Computed values

Zr$_{17}$N$_{18}$ (R$\bar{3}$m, no. 166) by r2SCAN => unit cell volume (hexagonal axes, Z = 3) 1279 Å³
Mn$_{3}$FeTe$_{4}$ (P$\bar{3}$m1, no. 164) by PBEsol => unit-cell volume 158.1 Å³, number of atoms in the cell 8
Cd3NCl2I (Pm) by vdW-DF3-opt2 => unit cell volume 188.4 Å³, number of formula units Z 1
ZrRuCoIn (F-43m) by PBEsol => unit cell volume 250.4 Å³, number of formula units Z 4